DFT results

* monoclinic S6Sn2Ti [C2/m]: RS-DDH calculated band gap 1.08 eV
* Cr0.25Ru0.75O2 [P4_2/mnm], random alloy: r2SCAN+U formation energy -1.50 eV per atom
* orthorhombic bismuth orthotantalate (BiTaO4) [Pnc2], (0 1 0) surface plane, terminated by O over O and BiTa, from the bulk band edges: r2SCAN surface electron affinity 3.17 eV
* amorphous As45Te29Se26: r2SCAN+rVV10 (remark: a learned potential made the glass) harmonic heat capacity (100 K) 0.203 J/(g K), harmonic heat capacity (150 K) 0.235 J/(g K), harmonic heat capacity (200 K) 0.250 J/(g K), harmonic heat capacity (250 K) 0.258 J/(g K), harmonic heat capacity (300 K) 0.262 J/(g K), harmonic heat capacity (400 K) 0.267 J/(g K)
* tetragonal MgNSc2Zr [P4/mmm]: r2SCAN bulk modulus 109 GPa
* GaAlN2 [P3m1], (11-20) surface, ending in GaAlN2 over GaAlN2, from the bulk band edges: r2SCAN surface ionization energy 6.05 eV
* hexagonal AuBPd3Y [P6/mmm]: r2SCAN field gradient Vzz (Pd) -8.06 ×10²¹ V/m², field gradient's asymmetry (Pd) 0.78, quadrupole coupling size (Pd) 129 MHz, highest NQR line (Pd) 35.3 MHz, field gradient Vzz (B) -0.47 ×10²¹ V/m², field gradient's asymmetry (B) 0.00
* Ca2Pd3GaGe4 [P-4m2]: r2SCAN (remark: metallic, and in good metals electrons carry most of the heat) longitudinal sound speed 4.25 km/s, minimum lattice thermal conductivity 0.61 W/(m K)
* trigonal In2PdSe6Si [P3_1]: r2SCAN+rVV10 volume 26.4 Å³ per atom
* tetragonal Hf3N7TiZr3 [I4mm]: rSCAN density of states within about 0.4 eV of the Fermi level 0.335 states/eV per atom
* tetragonal Cl3CsIn [I4/m]: PBE (remark: it relaxed far from the starting structure) formation energy -1.51 eV per atom
* Er2Nb3Ge4 [Pnma]: r2SCAN volume 18.6 Å³ per atom